Formula	Space group	Theory	Mean atomic volume [A^3/atom]
WSiC<sub>2</sub>	#186	r²SCAN	11.7